{"compound": "Y3CuO6", "space_group": "#2", "method": "r2SCAN", "ω_LO,max [cm⁻¹]": 674}
{"compound": "Cd3ZnS3Te", "space_group": "#160", "method": "PET-OMAD-S (machine-learned potential)", "lowest ω_opt(Γ) (< 0 if imaginary) [cm⁻¹]": 44.60}